DFT results

With r2SCAN meta-GGA, we obtain for orthorhombic La3Sn4 intermetallic in No. 63 an energy of formation of -0.9 eV/atom.
Calculations on Na2MoO2S2 in C2/c with SevenNet-l3i5 (machine-learned potential) yield a lowest optical phonon at the zone centre (negative if imaginary) of 50.52 cm⁻¹.
Calculations on As on the Sb site in orthorhombic Mg2InSbN4 in No. 31 (1 in 4) with HSE06 hybrid DFT yield a theoretical widest gap near the Fermi level of 2.442 eV and a theoretical gap between filled and empty levels of 2.442 eV.
Calculations on MgPd2PtO6 in Cmmm with r²SCAN + spin-orbit coupling (remark: The undoped crystal's own electrons and holes change the coefficient by 10 μV/K or more up to 10²⁰ per cm³ at 300 K, up to 10²⁰ at 600 K and up to 10²¹ at 900 K, and the second set's often at heavier doping and lower temperature too. Those values hang on the gap, and on giving electrons and holes the same relaxation time. r2SCAN usually makes a gap too narrow. HSE06 gives these bands a gap of 0.32 eV) yield a undoped Seebeck coefficient (a, 300 K) of -193 μV/K, a undoped Seebeck coefficient (a, 600 K) of -225 μV/K, a undoped Seebeck coefficient (a, 900 K) of -236 μV/K, a undoped Seebeck coefficient (b, 300 K) of -168 μV/K, a undoped Seebeck coefficient (b, 600 K) of -256 μV/K and a undoped Seebeck coefficient (b, 900 K) of -278 μV/K.
With r2SCAN meta-GGA, we obtain for γ-MoC a field gradient Vzz (Mo) of -8.01 ×10²¹ V/m², a field gradient's asymmetry (Mo) of 0.00, a quadrupole coupling size (Mo) of 4.26 MHz, a highest NQR line (Mo) of 1.28 MHz, a field gradient Vzz (C) of 0.10 ×10²¹ V/m² and a field gradient's asymmetry (C) of 0.00.
With r²SCAN+D3(BJ), we obtain for monoclinic HfZrS3Te in No. 8 (-0.75% biaxial strain in the (100) plane) a longest distance from S to its first shell of neighbours of 2.574 Å and a strain normal to the (100) plane of 0.319 %.
Calculations on L12 Fe3Pt in Pm-3m with r²SCAN+rVV10, corrected for spin-orbit coupling yield an energy of formation of -0.1 eV/atom.
With r2SCAN meta-GGA, we obtain for cubic ScRuPdSn intermetallic in No. 216 a plasma frequency of 4.58 eV, a rms Fermi velocity of 4.24 ×10⁵ m/s, a resistivity times mean free path of 10.5 ×10⁻¹⁶ Ω m² and a spin polarisation of current of 10 %.
With r²SCAN, from the Fermi surface, we obtain for rhombohedral hafnium zirconium carbide Hf2Zr6C3 in No. 166 a mean plasma frequency of 2.99 eV.
Calculations on hole-type charge carriers in rhombohedral ordered Ga0.5Al0.5Sb in No. 160 with r²SCAN + spin-orbit coupling (remark: The undoped crystal's own electrons and holes change the coefficient by 10 μV/K or more up to 10¹⁸ per cm³ at 600 K and up to 10¹⁹ at 900 K, and the second set's often at heavier doping and lower temperature too. Those values hang on the gap, and on giving electrons and holes the same relaxation time. r2SCAN usually makes a gap too narrow. HSE06 gives these bands a gap of 0.81 eV) yield a highest power factor over relaxation time (with a coefficient of at least 100 microvolt per K, 600 K) of 15 ×10¹⁰ W/(m K² s) and a highest power factor over relaxation time (with a coefficient of at least 100 microvolt per K, 900 K) of 33 ×10¹⁰ W/(m K² s).
Calculations on CrIrSe4 in P21/c with r2SCAN meta-GGA yield a field gradient Vzz (Cr) of 0.91 ×10²¹ V/m², a field gradient's asymmetry (Cr) of 0.41, a quadrupole coupling size (Cr) of 3.30 MHz and a highest NQR line (Cr) of 1.69 MHz.
Calculations on a Ta2Ni(110) [I4/mcm]/MgB2(10-11) [P6/mmm] stack with r²SCAN+rVV10 yield a work of separation of 4.46 J/m², a shortest distance across of 2.21 Å and a contact potential of 0.38 eV.